crystal, symmetry, functional, remark, magnetic moment [μB per formula unit]
RbAgZrTe2S, P21/m, r2SCAN, -, 0.00
W6Ge, P21/m, r2SCAN, -, 0.00
W2Mn3Si, P63/mmc, r2SCAN, -, 0.00
Ir2Be, P-3m1, r²SCAN+rVV10, -, 0.00
CsHf4S8, R-3m, r²SCAN+rVV10, -, 0.00
YbMn6Ge6, Amm2, r2SCAN, -, 0.00
CaCoN, P42/mmc, r²SCAN+rVV10, -, 0.00
CaMn3B8O16, P1, r²SCAN+U, the magnetic order is undecided, 5.00
Sr4AgF10, R-3m, r2SCAN, -, 1.00
HfTi2TaO8, Pm, r2SCAN, another spin order may be lower, 0.99
Zr2TiS3Cl3, P2/c, r²SCAN+rVV10, -, 0.00
CsBiO2, C2/c, HSE06, -, 0.00
Cs3CdI5, I4/mcm, r²SCAN+rVV10, -, 0.00
CoNiCu2, I-4m2, PBEsol, another spin order may be lower, 2.06
CsTlNi2Cr3O12, P213, r²SCAN+U, the magnetic order is undecided, 0.00
La2EuB2N4, Immm, r2SCAN, -, 6.59
Dy3Ir3Sb2, Cmcm, PBE, 4f moments left out, 0.00
SbC2N2F5, Cmcm, r²SCAN+rVV10, -, 0.00
Hf3NbAl2C2, P3m1, PBEsol, -, 0.00
Sr(VO)2(PO4)2, Fdd2, r²SCAN+U, the magnetic order is undecided, 2.00
CsCdBr3, Pm-3m, PBE, -, 0.00
PbHfO3, I4/m, r2SCAN, -, 0.00
MgHg12, Im-3, r2SCAN, -, 0.00
In2AlAsS3, Cm, r²SCAN+rVV10, -, 0.00